DFT results

We ran r2SCAN on orthorhombic WRuIr$_2$ (space group Cmcm, No. 63) and found that its average Bader volume of W is 12.3 Å3, its average Bader volume of Ru is 13.4 Å3 and its average Bader volume of Ir is 15.7 Å3. We ran r2SCAN on Ta2NbCr (space group P4/mmm) and found that its average Bader volume of Ta is 17.5 Å3, its average Bader volume of Nb is 16.9 Å3 and its average Bader volume of Cr is 13.7 Å3. We ran r2SCAN on monoclinic NiZn$_2$Si$_2$ (space group C2/m, No. 12) and found that its average Bader volume of Ni is 13.3 Å3, its average Bader volume of Zn is 13.0 Å3 and its average Bader volume of Si is 15.3 Å3. When monoclinic Sc$_5$O (space group C2/c, No. 15) is calculated with r2SCAN, the average Bader volume of Sc is 21.2 Å3 and the average Bader volume of O is 12.8 Å3.